Calculated properties

Formula, Symmetry, Functional, Remark, Result
hexagonal Ta₂GeTe, P6̄m2, r2SCAN+rVV10, -, unit cell volume (Z = 1) 76.68 Å³; volume per atom 19.17 Å³
tetragonal CoRh₆Ag, P4/mmm, PBEsol, not the ground state, conventional cell volume (Z = 1) 108.5 Å³; volume per atom 13.56 Å³
orthorhombic YTaC₂, Pmmn, r2SCAN, -, unit cell volume 118.2 Å³; number of formula units Z 2; volume per atom 14.77 Å³
tetragonal La₂Ir₄ZnGa₃, P4̄m2, r2SCAN, -, volume of the unit cell 188.4 Å³; number of formula units Z 1; volume per atom 18.84 Å³
monoclinic PbS (lead sulfide), P2₁/m, optB86b-vdW, -, conventional cell volume 232.7 Å³; number of atoms in the cell 8
trigonal BaTiP₂S₈, P3̄, r2SCAN, -, volume of the conventional unit cell (Z = 1) 266.4 Å³
tetragonal Rb₂MgGeTe₄, I4̄2m, r2SCAN, -, volume of the conventional unit cell (Z = 2) 574.6 Å³; volume per atom 35.91 Å³
BaLaGe, P4/nmm, r2SCAN, -, unit cell volume (Z = 2) 212.3 Å³
orthorhombic CrFeRh₂, Pmmm, r2SCAN, -, volume of the conventional unit cell (Z = 1) 53.00 Å³
tetragonal PbZr₂₃Sn₈O₆₄, P4̄2m, r2SCAN, -, unit cell volume (96 atoms) 1084 Å³; volume per atom 11.29 Å³
cubic LaIn₃, Pm3̄m, PBE, -, volume of the conventional unit cell 111.1 Å³; number of atoms in the cell 4; volume per atom 27.78 Å³
cubic ordered Mg₀.₅Zn₀.₅Sc₂N₂F₂, F4̄3m, PBE, -, unit-cell volume 744.4 Å³; number of atoms in the cell 56